r2SCAN+U predicts that FeBaO2Br [C2/m, #12] has a VB1–VB2 splitting in the spin channel of the VBM of 0.33 eV. DFT-r2SCAN gives Sn14Ni3La6 [Pmm2, #25] an atomic volume of 26 A^3/atom. r2SCAN+rVV10 predicts that In2CaAs2 [P63/mmc, #194] has a Bader partial charge averaged over Ca sites of 1.44 e, a Bader partial charge averaged over In sites of 0.59 e and a Bader partial charge averaged over As sites of -1.31 e. DFT-r2SCAN predicts that Zn4CuLa5 [P4/mmm, #123] has a wavelength of the dip in R(λ) of 650 nm and a reflectance at the dip of 57 %. r2SCAN+rVV10 shifted to the HSE06 gap gives Tl6MgBr8 [Fm-3m] a direct-transition absorption onset at α = 10 × 10⁴ cm⁻¹ of 3.87 eV, a direct absorption coefficient at 589 nm of 0.00 per μm and a η_max of an ideal 0.5 μm thick solar cell (direct transitions only) of 3.3 %. DFT-r2SCAN predicts that AuCoZr [Cmcm, #63] has a DOS(EF) (with SOC) of 0.43 per eV per atom. r2SCAN+rVV10 gives I41md NbAs(101) on P-3m1 HfSe2(0001) a shortest nearest-neighbor distance across the interface of 2.82 angstrom and an interface dipole potential of -0.53 eV. DFT-r2SCAN gives Sn4Co2La3 [C2/m, #12] an avg. spin mag. moment per Co (own + induced) of 1.61 μ_B. DFT-r2SCAN predicts that AgAl3B4O12 [R32, #155] has an O 2p electron count per atom (filled states) of 5.0 and an oxygen 2p band centre (filled states only, Fermi level at zero) of -3.19 eV. DFT-r2SCAN gives K6Si2O7 [P21/c, #14] a ratio of bulk to shear moduli (K/G) of 1.96, a longitudinal sound velocity vL of 5.41 km s⁻¹, a shear wave velocity of 2.98 km s⁻¹, an average sound velocity of 3.33 km s⁻¹, a TD of 385 K and a minimum phonon thermal conductivity of 0.96 W m-1 K-1. r2SCAN+rVV10 with HSE06 band edges predicts that C replacing O in TlLiHPO3 [C2, #5] (multiplicity 4, Wyckoff letter c, fractional position 0.14, 0.19, 0.27) has a ZPL energy for electron capture by the 0 charge state of 2.86 eV, a dFC (electron capture, initial charge state 0) of 1.34 eV, a mean energy of the phonons coupled to electron capture by a center of charge 0 of 48 meV, a classical barrier for electron capture by multiphonon emission at a center of charge 0 of 0.43 eV, a peak emission energy Eem for electron capture at charge 0 (if radiative) of 1.52 eV and an emission bandwidth at 300 K for electron capture by a center of charge 0 of 0.70 eV. r2SCAN+rVV10 with HSE06 band edges predicts that Pm-3m LaSn3(100) on Ibam Ba2ZnAs2(010) (remark: this method failed a lab check: a barrier's change between two metals on one substrate) has a Schottky barrier Φn of 0.47 eV and a Schottky barrier Φp of 0.65 eV. r2SCAN with HSE06 band edges predicts that H at an interstitial site in thortveitite-type indium disilicate has a no. of unpaired e⁻ (charge +1) of 0.00, a no. of unpaired e⁻ (charge 0) of 1 and a no. of unpaired e⁻ (charge -1) of 0.00. r2SCAN+rVV10 and r2SCAN gives bismuth disulfide [C2/m, #12] a frequency of the strongest Raman-active phonon of 278 1/cm, an area percentage of the strongest Raman peak of 25, a Raman efficiency of the strongest peak of 11000 ×10⁻⁹ per cm per sr, a Raman efficiency (total) of 46000 ×10⁻⁹ per cm per sr and an average electronic permittivity εel of 11.93. DFT-r2SCAN gives VTaB3 [Cmcm, #63] a formation enthalpy of -0.8 eV per atom. DFT (LDA) predicts that TiRhNi2 [P4/mmm] has a magnetic moment per atom of 0.0 μB/atom.